Simulation summary

Crystal & Space group & System & Method & Remark & Result \\
\hline
hexagonal Mo$_3$KS$_3$ & #176 & - & r²SCAN+rVV10 & - & daylight through a 10 nm film 45 %; width of hyperbolic range 0.50 eV; mean interband ε2 from 800 to 2500 nm 0.27 \\
K6EuBr8 & Fm-3m & - & r²SCAN+rVV10 & - & electrons per atom (filled shells, K 3p) 6.0; band centre from the valence band top (filled shells, K 3p) -15.34 eV; electrons per atom (filled shells, Eu 5d) 1.2; electrons per atom (filled shells, Eu 4f) 7.0; band centre from the valence band top (filled shells, Eu 4f) -0.03 eV; electrons per atom (filled shells, Br 4p) 5.7 \\
hexagonal Hf$_5$Si$_3$ & #193 & Cu dopant on a Si site, 1 in 12 & r²SCAN+rVV10 & doubtful: it includes the strain energy of another functional's geometry & substitution energy 1.92 eV \\
CuAu-ordered Ga$_2$AsP & - & As antisite on the Ga site & r²SCAN with HSE06 band edges & further charges may be stable & emission width at 300 K (electron capture at charge +1) 0.25 eV \\
triclinic PbCd$_2$S$_2$Se & #1 & on the lattice of Cd2HgS2Se & DFT (r2SCAN) & - & lowest optical phonon at the zone centre (negative if imaginary) 21.65 cm⁻¹ \\
Ge5Si3C6 & Cm & - & HISS & - & volume 12.5 Å³/atom \\
cubic Zn$_2$NiTi & #216 & - & DFT (r2SCAN) & - & bulk modulus 148 GPa \\
trigonal In$_6$TeSe$_2$S$_3$ & #156 & -2% uniaxial strain along [11-20] & revPBE0 & doubtful & calculated smallest direct gap 1.261 eV \\
hexagonal MoHfP & #189 & - & PBEsol+SOC & - & plasma energy 2.4 eV; root mean square Fermi speed 0.30 ×10⁶ m/s; coupling weighted logarithmic mean phonon energy 21 meV; coupling weighted root mean square phonon energy 26 meV; lambda times mean square phonon energy 170 meV²; phonon energy below which half of lambda lies 22 meV \\
monoclinic SnS$_2$ & #14 & - & HSE06+D3 & - & volume 29.4 Å³/atom \\
Sn4Pb & I4/m & - & DFT-PBEsol & - & lowest optical phonon at the zone centre (negative if imaginary) 50.30 cm⁻¹ \\
hexagonal SnZrPd$_2$ & #194 & - & DFT (r2SCAN) & - & calculated band gap 0.00 eV \\
La3Ga2Al4 & C2/m & - & DFT (r2SCAN) & - & plasma frequency 3.41 eV; rms Fermi velocity 4.72 ×10⁵ m/s; resistivity times mean free path 20.8 ×10⁻¹⁶ Ω m²; lowest plasma frequency 2.87 eV; highest plasma frequency 3.66 eV; resistivity times mean free path along best axis 18.3 ×10⁻¹⁶ Ω m² \\
MoSi$_2$ (001) grown on NaHF$_2$ (01$\bar{1}$2) & - & - & r²SCAN+rVV10 & this method failed a lab check: work of separation & work of separation 0.329 J/m² \\
cubic W$_7$Ti & #229 & - & DFT (r2SCAN) & - & shear modulus 132 GPa; Young's modulus 345 GPa \\
orthorhombic Sc$_2$S$_3$ & #70 & - & DFT (r2SCAN) & - & thermal expansion at 300 K (a) 10.0 ppm/K; thermal expansion at 300 K (b) 12.3 ppm/K; thermal expansion at 300 K (c) 10.0 ppm/K \\
HgAl2S4 & I-4 & at 600 K & DFT (r2SCAN) & - & frequency below which heat is carried in 100 nm grains (50%) 82 cm-1; frequency below which heat is carried in 100 nm grains (90%) 163 cm-1 \\
orthorhombic CuY$_2$Si & #38 & - & r²SCAN+rVV10 & - & density 5.09 g/cm³; energy above competing phases 16 meV/atom; cohesive energy 5.01 eV/atom; states at Fermi level 0.69 per eV per atom \\
monoclinic GaSe & #12 & - & r²SCAN+rVV10 & - & shear modulus 17 GPa; Young's modulus 43 GPa \\
Ag2ScF5 & Pnma & - & DFT (r2SCAN) & - & mean electron mass 0.54 m_e \\
monoclinic Nb$_4$AuP$_2$S$_{20}$ & #15 & - & r²SCAN+rVV10 & - & states at the Fermi level 0.12 per eV per atom \\
Ti$_2$AlN (0001) grown on Bi$_2$TeO$_5$ (100) & - & - & r²SCAN+rVV10 & this method failed a lab check: work of separation & work of separation 3.80 J/m² \\
monoclinic HBiS$_2$ & #12 & - & rVV10 & - & mean electron mass 0.20 m_e \\
KNaY2Cl8 & P2/m & - & r²SCAN+rVV10 & - & quadrupole coupling size (Na) 2.09 MHz; highest NQR line (Na) 1.11 MHz; field gradient Vzz (Y) -7.84 ×10²¹ V/m²; field gradient's asymmetry (Y) 0.74 \\
HfS$_2$ (0001) grown on AlN (0001)A & - & - & r²SCAN+rVV10 & - & work of separation 1.11 J/m²; shortest distance across 1.69 Å; interface dipole 1.32 eV \\
orthorhombic Rh$_5$Zr$_3$ & #63 & - & DFT (r2SCAN) & - & plasma frequency 2.74 eV; rms Fermi velocity 3.66 ×10⁵ m/s; resistivity times mean free path 25.7 ×10⁻¹⁶ Ω m²; lowest plasma frequency 2.62 eV; highest plasma frequency 2.91 eV; resistivity times mean free path along best axis 22.3 ×10⁻¹⁶ Ω m² \\
monoclinic Al$_2$Ga$_2$Ag$_5$ & #12 & - & DFT (r2SCAN) & - & states at the Fermi level per eV per atom of its element (Ag 4d) 0.053; states at the Fermi level per eV per atom of its element (Ga 4s) 0.11; states at the Fermi level per eV per atom of its element (Ga 4p) 0.33; states at the Fermi level per eV per atom of its element (Al 3p) 0.29 \\
orthorhombic SnAg$_2$Se$_2$S & #36 & - & HSE06+SOC & - & undoped Seebeck coefficient (600 K) -539 μV/K; undoped Seebeck coefficient (900 K) -352 μV/K \\
tetragonal CrO$_5$P & #85 & - & hybrid DFT (HSE06) & - & calculated band gap 3.38 eV \\
orthorhombic Au$_2$Pd$_8$B & #44 & - & DFT (r2SCAN) & - & calculated band gap with spin-orbit coupling 0.00 eV \\
monoclinic CaTa$_2$O$_{21}$P$_6$ & #12 & N dopant on an O site, site 8j at 0.09 0.38 0.97 & r²SCAN with HSE06 band edges & - & unpaired electrons (charge +1) 2; unpaired electrons (charge 0) 1; unpaired electrons (charge -1) 0.00 \\
RbKCl2 & R-3m & - & r²SCAN+rVV10 & - & mean electron mass 0.44 m_e \\